Simulation summary

When Os2SnB (Pmmn) is calculated with r²SCAN, the magnetic moment is 0.00 μB per formula unit.

We ran r²SCAN+rVV10 on Ge2TeSe (Pm, #6) and found that its magnetic moment is 0.00 μB per formula unit.

When VWO5 (P4/n, #85) is calculated with r²SCAN (remark: other calculations of this phase find no net moment), the total magnetic moment per formula unit is 1.00 Bohr magnetons.

When K4MnRu4(CO3)8·8H2O (P-1, #2) is calculated with r²SCAN+U+rVV10, the net moment is 11.00 μB/formula unit.

When GaAl3N4 (Pmn2_1, #31) is calculated with r²SCAN, the magnetic moment per formula unit is 0.00 μB.

When InSnCrF6 (P3, #143) is calculated with rVV10 (remark: another spin order may be lower), the net moment per formula unit is 3.00 μB.

When CsTbSe4 (P4/nbm) is calculated with r²SCAN (remark: 4f moments left out), the net magnetic moment is 0.00 μB per formula unit.

When Mn2Au3 (I4/mmm, #139) is calculated with r²SCAN, the total magnetization is 0.00 μB per formula unit.

We ran r²SCAN+rVV10 on MnS2 (R-3m, #166) and found that its total magnetic moment is 0.00 μB per formula unit.

When Ti3Sn (Pm-3m, #221) is calculated with r²SCAN, the magnetic moment is 3.99 μB/formula unit.

We ran PBEsol on Co4Hf3V (Im-3m, #229) (remark: another spin order may be lower) and found that its total magnetization is 4.93 μB per formula unit.

We ran HSE06 on Hg2OBr2 (P-1) and found that its magnetic moment per formula unit is 0.00 μB.

When Cs2BiInF6 (Fm-3m, #225) is calculated with r²SCAN, the net moment per formula unit is 0.00 μB.

We ran r²SCAN on BaInAlO4 (P63) and found that its total magnetization is 0.00 μB per formula unit.

When ScNi2B (P6_222, #180) is calculated with r²SCAN, the total magnetic moment is 0.00 μB per formula unit.

We ran r²SCAN on Li2ZnCl4 (Fd-3m) and found that its total magnetic moment is 0.00 μB/formula unit.

When CuGeAsSe (Pmn2_1, #31) is calculated with r²SCAN, the magnetic moment is 0.00 μB/formula unit.

We ran r²SCAN on LiScBeP2 (P3m1, #156) and found that its total magnetic moment is 0.00 μB per formula unit.

When defect stannite ZnGa2Se4 (I-42m) is calculated with r²SCAN+rVV10, the total magnetic moment per formula unit is 0.00 Bohr magnetons.

When Rh3Sn (I4/mmm) is calculated with r²SCAN, the net moment per formula unit is 0.87 μB.

We ran PBEsol+SOC on C14 PuOs2 and found that its magnetic moment is 3.80 μB per formula unit.

We ran PBE on spinel ZnFe2O4 (Fd-3m) (remark: in its own antiferromagnetic order) and found that its total magnetic moment per formula unit is 0.00 Bohr magnetons.

When ZnC2O4N4H6 (Pc) is calculated with r²SCAN+rVV10, the magnetic moment is 0.00 μB/formula unit.

We ran r²SCAN on VMn4Ru (C2) and found that its magnetic moment per formula unit is 0.00 μB.

When SrY2Te4 (P2/m) is calculated with r²SCAN+rVV10, the total spin moment is 0.00 μB/formula unit.

When Cu6C5N (P3m1, #156) is calculated with r²SCAN+rVV10, the total spin moment is 0.16 μB/formula unit.

When CuGa (Pm-3m, #221) is calculated with r²SCAN+rVV10, the net magnetic moment is 0.00 μB/formula unit.

We ran PBEsol on Zr3Ta2BeGa3 (P6_3/mcm, #193) and found that its total magnetization is 0.00 μB per formula unit.

We ran r²SCAN on UAuAs2 (P4/nmm, #129) (remark: another spin order may be lower) and found that its magnetic moment per formula unit is 2.34 μB.

When MgRu5 (P-6m2, #187) is calculated with r²SCAN, the net magnetic moment is 0.00 μB per formula unit.

When Mg3Zn8GaTe12 (P1, #1) is calculated with HSEsol, the net moment per formula unit is 0.00 μB.

When Pu2O2S (P-3m1, #164) is calculated with r²SCAN (remark: other calculations of this phase find no net moment), the magnetic moment per formula unit is 10.0 μB.